Computed values

formula, symmetry, method, result
tetragonal HfInPo, "P4/nmm, no. 129", r²SCAN+rVV10, conventional cell volume (Z = 2) 180.4 Å³; volume per atom 30.07 Å³
orthorhombic Pb2Zr2N3F3, "Pmmm, no. 47", PET-MAD-S 1.6 (machine-learned potential), volume of the conventional unit cell (Z = 1) 150.8 Å³